Computed values

* trigonal C2Ga2Nb3V [P3m1]: r2SCAN cell volume V 110.5 Å³, number of atoms in the cell 8
* cubic Ag [Im-3m]: PBE cell volume V 36.03 Å³, number of atoms in the cell 2
* tetragonal Al2CaHf2O12Y2Zn [I-42d]: HSEsol cell volume V (160 atoms) 1912 Å³, volume per atom 11.95 Å³
* tetragonal MgO [P42/mnm]: PET-OMAD-S (machine-learned potential) cell volume V 99.70 Å³, number of atoms in the cell 8, volume per atom 12.46 Å³
* triclinic AsZn [P-1]: PBEsol cell volume V (4 atoms) 81.03 Å³
* orthorhombic O5Ta2 [Pbam]: PET-OMat-S (machine-learned potential) cell volume V (Z = 2) 254.4 Å³
* hexagonal Br6Cs2HgNi [P-6m2]: r2SCAN cell volume V 676.0 Å³, number of formula units Z 2
* triclinic Br11Na [P-1]: r2SCAN+rVV10 cell volume V (12 atoms) 379.2 Å³